Computed values

hexagonal BaRh3Pb5 in P6/mmm, hexagonal by DFT (r2SCAN) → conventional cell volume (9 atoms) 243.1 Å³
orthorhombic B3P2Sb in Imm2, orthorhombic by revPBE+D3(BJ) → unit-cell volume 155.7 Å³, number of atoms in the cell 12, volume per atom 12.98 Å³